First-principles data

r2SCAN meta-GGA predicts that Ag2 Ca1 In1 Zn1 in Imm2 has a volume-normalized absorption cross section of a small nanosphere in water (400–700 nm) of 28 μm²/μm³ and a volume-normalized absorption cross section of a small nanosphere in water (700–1350 nm) of 3.8 μm²/μm³.
r2SCAN meta-GGA predicts that Cd1 F6 Na1 Sc1 in P4_2nm has a hull distance of 20 meV atom⁻¹, a crystal binding energy relative to isolated atoms of 4.66 eV/atom and a ρ of 3.83 g/cm^3.
HSE06 hybrid DFT predicts that Al3 Cu2 Sc2 Zn1 Zr1 in Amm2 has a computed band gap of 0.00 eV.
r2SCAN meta-GGA predicts that Cd1 Na2 S4 Sn1 in I-4 has a volume per atom of 26.7 Å³ per atom.
r2SCAN meta-GGA gives LiLa2SbO6 in P21/c a stiffness matrix element C11 of 204 GPa, a stiffness matrix element C12 of 60.3 GPa, a stiffness matrix element C13 of 75.2 GPa, a stiffness matrix element C22 of 127 GPa, a stiffness matrix element C23 of 65.4 GPa and a stiffness matrix element C33 of 167 GPa.
r2SCAN+rVV10 predicts that melt-quenched amorphous Ge15As10Te46Se29 (at.%) (remark: a learned potential made the glass; its conductivities tend to be high) has a Cahill-Pohl lower limit to the thermal conductivity at 300 K of 0.24 W/(m K), a high-temperature limit of the Cahill-Pohl minimum thermal conductivity of 0.24 W/(m K), a compressional wave velocity of 2.14 km s⁻¹ and a shear wave velocity of 1.15 km s⁻¹.
r2SCAN with HSE06 band edges gives a F self-interstitial (F_i) in Al2 Ba3 F12 in Pnnm (in the growth that favours it most) a midgap formation energy of -0.44 eV.
r2SCAN shifted to the HSE06 gap predicts that Al1 Eu1 F5 in Immm has a n (E ∥ a, λ = 589 nm) of 1.47, a real part of the refractive index for E ∥ b at 589 nm of 1.43 and a refractive index along the c axis at 589 nm of 1.43.
r2SCAN meta-GGA gives C2 In3 La9 in P-3m1 a stiffness matrix element C11 of 85.7 GPa, a stiffness matrix element C12 of 23.7 GPa, a stiffness matrix element C13 of 22.9 GPa, a stiffness matrix element C33 of 87.9 GPa, a stiffness matrix element C44 of 30.8 GPa and a stiffness matrix element C14 of -0.1 GPa.
r2SCAN meta-GGA predicts that Sc2 Sn1 Zr1 in P4/mmm has a number of electrons in occupied 5p states per Sn atom of 3.3 and an occupied Sn 5p band centre relative to E_F of -2.85 eV.
DFT-LDA predicts that C1 Si7 in Pmm2 (-2.4% uniaxial strain along [010]) has a computed band gap of 0.00 eV.
r2SCAN+rVV10 gives Sn2Ta2O7 in P1 a ΔH_f of -2.50 eV/atom.
r2SCAN with HSE06 band edges gives a Ge-on-Zr antisite defect (Ge_Zr) in Ca1 Ge1 O5 Zr1 in P-1 (site 1a at 0 0 0, in the growth that favours it most) (remark: further charges may be stable) a defect formation energy of the +2 charge state for E_F at the valence band edge of -0.48 eV, a defect formation energy of the +1 charge state for E_F at the valence band edge of -1.25 eV and a defect formation energy of the 0 charge state for E_F at the valence band edge of 0.04 eV.
PET-MAD-S 1.6 (machine-learned potential) predicts that Au1 In1 Pd2 in P4/mmm has a K_0 of 124 GPa.
r2SCAN+U predicts that Cl8 Np1 Pb2 Rb1 in P2/m has an on-site magnetic moment m_Np of 3.70 Bohr magnetons.
r2SCAN meta-GGA gives Ga1 P1 Se2 Y4 in P2/m a stiffness matrix element C46 of 19.6 GPa.